First-principles data

When Co6Ni5Pt (Immm) is calculated with DFT-r2SCAN, the shear modulus is 84.3 GPa, the Young's modulus is 225 GPa, the Poisson ratio is 0.33, the density is 10.5 g/cm³, the hydrostatic bulk modulus is 223 GPa and the universal anisotropy index is 5.4.

When Nb$_3$V$_4$Sn$_2$ (P-3m1) is calculated with DFT-r2SCAN, the shear modulus is 72.6 GPa, the Young's modulus is 187 GPa, the Poisson ratio is 0.28, the density is 7.87 g/cm³, the hydrostatic bulk modulus is 144 GPa and the universal anisotropy index is 0.56.

When SrCa$_2$Pd$_9$ (R-3m) is calculated with DFT-r2SCAN, the shear modulus is 40.9 GPa, the Young's modulus is 109 GPa, the Poisson ratio is 0.34, the density is 8.37 g/cm³, the hydrostatic bulk modulus is 113 GPa and the universal anisotropy index is 0.28.

When Sr$_4$Ta$_3$VO$_{12}$ (Im-3m) is calculated with DFT-r2SCAN, the shear modulus is 99 GPa and the Young's modulus is 250 GPa.

When CePt12 (I4/mmm) is calculated with DFT-PBEsol, the shear modulus is 43 GPa and the Young's modulus is 121 GPa.

We ran DFT-r2SCAN on NbV6Mo (Amm2) and found that its shear modulus is 49.1 GPa, its Young's modulus is 133 GPa, its Poisson ratio is 0.36, its density is 7.16 g/cm³, its hydrostatic bulk modulus is 156 GPa and its universal anisotropy index is 0.72.

We ran DFT-r2SCAN on Nb$_5$Mo (Cmmm) and found that its shear modulus is 21.5 GPa, its Young's modulus is 62.0 GPa, its Poisson ratio is 0.44, its density is 8.84 g/cm³, its hydrostatic bulk modulus is 187 GPa and its universal anisotropy index is 7.6.

When LaTiNbO$_6$ (C2) is calculated with DFT-r2SCAN, the shear modulus is 54.9 GPa, the Young's modulus is 144 GPa, the Poisson ratio is 0.31, the density is 5.27 g/cm³, the hydrostatic bulk modulus is 118 GPa and the universal anisotropy index is 0.83.